DFT (r2SCAN) gives the (110) surface of Nd2NCl3 (space group Pbcn) (ending in half a plane of Cl over Cl) an outer atoms move out from slab middle (Cl) of -0.21 Å.